r2SCAN predicts that BiNaF6 in R-3, rhombohedral (remark: without LO-TO splitting) has a highest zone-center phonon frequency of 563 cm-1.